Simulation summary

r²SCAN + SOC predicts that holes in BaCa₆V₄O₁₇ (space group R-3m, no. 166) (remark: The holes are so heavy that they may hop rather than move in bands, which the calculation assumes) has a Seebeck coefficient at 600 K (doping 1e+18 per cm³) of 784 μV/K, a Seebeck coefficient at 600 K (doping 1e+19 per cm³) of 585 μV/K, a Seebeck coefficient at 600 K (doping 1e+20 per cm³) of 386 μV/K and a Seebeck coefficient at 600 K (doping 1e+21 per cm³) of 181 μV/K.
HSE06 + SOC predicts that electrons in Mg3CdO4 (space group Pmn21) has a Seebeck coefficient at 600 K (doping 1e+18 per cm³) of -448 μV/K, a Seebeck coefficient at 600 K (doping 1e+19 per cm³) of -254 μV/K and a Seebeck coefficient at 600 K (doping 1e+20 per cm³) of -94 μV/K.
r²SCAN + SOC predicts that electrons in Bi₄MgO₈ (space group P-1, no. 2) (remark: The undoped crystal's own electrons and holes change the coefficient by 10 μV/K or more up to 10¹⁸ per cm³ at 900 K, and the second set's often at heavier doping and lower temperature too. Those values hang on the gap, and on giving electrons and holes the same relaxation time. r2SCAN usually makes a gap too narrow. HSE06 gives these bands a gap of 1.68 eV) has a Seebeck coefficient at 600 K (doping 1e+18 per cm³) of -629 μV/K, a Seebeck coefficient at 600 K (doping 1e+19 per cm³) of -431 μV/K, a Seebeck coefficient at 600 K (doping 1e+20 per cm³) of -238 μV/K and a Seebeck coefficient at 600 K (doping 1e+21 per cm³) of -79 μV/K.
HSE06 + SOC predicts that holes in La₂ZnO₄ (space group C2/m, no. 12) has a Seebeck coefficient at 600 K (doping 1e+18 per cm³) of 794 μV/K, a Seebeck coefficient at 600 K (doping 1e+19 per cm³) of 596 μV/K, a Seebeck coefficient at 600 K (doping 1e+20 per cm³) of 398 μV/K and a Seebeck coefficient at 600 K (doping 1e+21 per cm³) of 203 μV/K.
HSE06 + SOC predicts that electrons in SrZn₂P₂ (space group P-3m1, no. 164) has a Seebeck coefficient at 600 K (doping 1e+18 per cm³) of -616 μV/K, a Seebeck coefficient at 600 K (doping 1e+19 per cm³) of -418 μV/K, a Seebeck coefficient at 600 K (doping 1e+20 per cm³) of -228 μV/K and a Seebeck coefficient at 600 K (doping 1e+21 per cm³) of -84 μV/K.
r²SCAN + SOC gives holes in SrGaSbO (space group P6₃mc, no. 186) a Seebeck coefficient at 600 K (doping 1e+18 per cm³) of 472 μV/K, a Seebeck coefficient at 600 K (doping 1e+19 per cm³) of 279 μV/K and a Seebeck coefficient at 600 K (doping 1e+20 per cm³) of 113 μV/K.
HSE06 + SOC predicts that electrons in YSiTe₃ (space group P-31m, no. 162) has a Seebeck coefficient at 600 K (doping 1e+18 per cm³) of -591 μV/K, a Seebeck coefficient at 600 K (doping 1e+19 per cm³) of -394 μV/K, a Seebeck coefficient at 600 K (doping 1e+20 per cm³) of -207 μV/K and a Seebeck coefficient at 600 K (doping 1e+21 per cm³) of -60 μV/K.
HSE06 + SOC predicts that electrons in Sr3Si2B6O16 (space group P-1) has a Seebeck coefficient at 600 K (doping 1e+18 per cm³) of -500 μV/K, a Seebeck coefficient at 600 K (doping 1e+19 per cm³) of -305 μV/K, a Seebeck coefficient at 600 K (doping 1e+20 per cm³) of -130 μV/K and a Seebeck coefficient at 600 K (doping 1e+21 per cm³) of -57 μV/K.